DFT results

r2SCAN+rVV10 run on Ba2MnZrSe5 (Cmc21) finished: Mn-site Vzz = 4.91 ×10²¹ V/m², Mn-site field-gradient asymmetry parameter = 0.45, Mn quadrupolar coupling constant CQ (absolute value) = 39.2 MHz, maximum manganese nuclear quadrupole resonance (NQR) frequency = 11.3 MHz, Zr-site Vzz = -7.82 ×10²¹ V/m², Zr-site field-gradient asymmetry parameter = 0.36
GGA-PBEsol run on calcium squarate (No. 141), [100] axis strained by +1.6%, remaining dimensions unchanged (remark: doubtful) finished: hole effective mass mh* harmonically averaged over directions = 2.885 m₀
r²SCAN run on Ba2Au3Zn2 (Cmcm) finished: lightness in the CIE L*a*b* color space = 80, redness (a*) = 2, CIELAB b* = 4, metric chroma C*ab = 4
r2SCAN+rVV10 run on AgBi2F12 (P-1) finished: elastic tensor component C45 = 0.7 GPa, elastic tensor component C46 = -2.3 GPa, elastic tensor component C56 = -1.7 GPa
r2SCAN+rVV10 run on non-crystalline InGaSnOx (In:Ga:Sn = 47:30:23) (remark: a learned potential made the glass; this method failed its lab check; its conductivities tend to be low) finished: Allen-Feldman thermal conductivity at 300 K = 0.808 W/(m·K), thermal diffusivity D at T = 300 K = 0.322 mm²/s
r²SCAN run on VMo (No. 74) finished: Mo quadrupolar coupling constant CQ (absolute value) = 0.719 MHz, maximum molybdenum nuclear quadrupole resonance (NQR) frequency = 0.192 MHz
r2SCAN+U run on Li2MnAsO6 (C2) finished: magnetic moment = 0.20 μB/atom
r²SCAN run on KAg3Mn(CN)6 (No. 149) finished: convex hull distance ΔE_hull = 298 meV/atom, E_coh = 4.99 eV atom⁻¹, theoretical density = 2.93 g/cm^3
r²SCAN run on SrHf3As4 (No. 194) finished: lightness in the CIE L*a*b* color space = 69, redness (a*) = -4, CIELAB b* = 0.00, metric chroma C*ab = 4
r2SCAN+U run on iron oxyfluoride (No. 92) finished: convex hull distance ΔE_hull = 26 meV/atom, theoretical density = 4.51 g/cm^3 [expt.: FeOF (rutile, P42/mnm): density = 4.56 g/cm³ (X-ray density, X-ray cell)]
r²SCAN run on CaMg14Hf (P-6m2), neutral Mg vacancy (next to 12 Mg), 32-atom cell finished: average outward movement of the atoms coordinating the defect site = -0.029 Å, largest host-atom relaxation distance = 0.077 Å
r2SCAN with the coupling to phonons run on DyPt2Si (No. 62) finished: electronic specific heat coefficient γ calculated with r2SCAN = 5.45 mJ/(mol K²)
a dielectric-dependent hybrid + SOC run on junction between LaSc0.25Ga0.75O3 and LaSc0.75Al0.25O3 on LaSc0.25Ga0.75O3(001) finished: valence band step from LaSc0.75Al0.25O3 to LaSc0.25Ga0.75O3 = -0.084 eV, calculated band gap Eg of LaSc0.25Ga0.75O3 = 6.467 eV, calculated band gap Eg of LaSc0.75Al0.25O3 = 6.293 eV
HSE run on barium metasilicate (No. 15), (110) surface, a half-occupied layer of Ba termination above O, O, Ba and Si, from the bulk band edges finished: surface ionization potential = 6.47 eV
r²SCAN run on RuCo2Ni2Si10 (No. 160), -1.2% strain applied along the [0001] axis finished: lattice parameter along the a axis = 3.793 Å, c = 47.08 Å, theoretical density = 5.240 g/cm^3, avg. NN distance rNN = 2.299 Å, shortest Ru–X distance (X in the first shell) = 2.379 Å, maximum distance from Ru to its first-shell neighbors = 2.506 Å
r²SCAN run on CaCoN (No. 131) finished: site magnetic moment (max.) = 1.41 μ_B, saturation magnetisation μ_0M_s = 0.00 T, FM stabilisation energy against the most favourable competing order = -249 meV per magnetic atom
r²SCAN run on Ti4GaC2P (P-6m2) finished: resistivity × MFP, worst axis = 25.0 ×10⁻¹⁶ Ω m²
PET-MAD-S 1.6 (machine-learned potential) run on Pd5Au3 (No. 65) finished: incompressibility = 150 GPa
r2SCAN+rVV10 run on Rb16PdGe7Cl46 (I4/mmm) finished: theoretical density = 3.19 g/cm^3, E_compound − E_competing phases = 4 meV/atom, E_coh = 3.22 eV atom⁻¹
r2SCAN + SOC run on KV(SO4)2 (R-3) finished: spin magnetisation = 0.15 T
r²SCAN run on La10Sn4O3 (No. 139) finished: interband ε2 at 0.5 eV = 64, interband ε2 at 0.75 eV = 24, interband ε2 at 1 eV = 15, interband ε2 at 1.25 eV = 12, interband ε2 at 1.5 eV = 17, interband ε2 at 2 eV = 14
r2SCAN+U run on post-perovskite ferric oxide (No. 63) finished: hole effective mass along the c axis = 0.73 m₀, hole effective mass along b = 1.1 m₀, hole mass along the a-axis = 1.4 m₀
r²SCAN run on cubic silver phosphate (remark: has imaginary modes) finished: wavenumber of the most imaginary phonon mode = -30 1/cm, ω_max = 1008 1/cm, highest zone-center longitudinal optical phonon frequency = 1008 1/cm
r²SCAN run on LaAu3O4 (No. 223) finished: calculated bandgap = 0.00 eV